First-principles data

| Formula | Space group | Theory | Result |
|---|---|---|---|
| orthorhombic BiF3 | No. 44 | r²SCAN+rVV10 | NN Bi–F separation 2.18 Å |
| rhombohedral OP3S4Y8 | No. 166 | DFT (r2SCAN) | NN Y–O separation 2.63 Å; NN Y–P separation 2.73 Å; NN Y–S separation 2.79 Å |
| monoclinic C17H15BrO | No. 5 | r²SCAN+rVV10 | NN C–H separation 1.08 Å; NN C–O separation 1.20 Å; C–C nearest-neighbor distance 1.39 Å; NN C–Br separation 1.90 Å |
| tetragonal Ba2In4Pd3Pt | No. 115 | DFT (r2SCAN) | NN Pd–In separation 2.72 Å; NN Pt–In separation 2.72 Å; NN Ba–Pd separation 3.47 Å |
| tetragonal EuNa2O4Si | No. 121 | DFT (r2SCAN) | NN Si–O separation 1.65 Å; NN Na–O separation 2.21 Å; NN Eu–O separation 2.68 Å |
| hexagonal Hf6MnSn2 | No. 189 | DFT (r2SCAN) | NN Hf–Mn separation 2.62 Å; NN Hf–Sn separation 2.99 Å |
| orthorhombic Au4In2SbSn | No. 69 | DFT (r2SCAN) | NN Au–Sn separation 2.82 Å; NN Au–In separation 2.84 Å; NN Au–Sb separation 2.84 Å |
| monoclinic Ge2MgO6Zn | No. 15 | DFT (r2SCAN) | NN Ge–O separation 1.72 Å; NN Zn–O separation 1.98 Å; NN Mg–O separation 2.06 Å |